Simulation summary

Compound	Space group	Method	Result
Cd2STe	R-3m	DFT-PBE	unit cell volume (hexagonal axes) 298.9 Å³; number of atoms in the cell 12; volume per atom 24.91 Å³
La2Y2In2O	I4/mmm	optB86b-vdW	volume of the unit cell 374.5 Å³; number of formula units Z 2
Ga2AlN3	P6_3mc	PET-OMat-S (machine-learned potential)	volume of the conventional unit cell 136.5 Å³; number of formula units Z 2
Cu4Mg2SiGeS8	Amm2	DFT-r2SCAN	unit cell volume (32 atoms) 604.1 Å³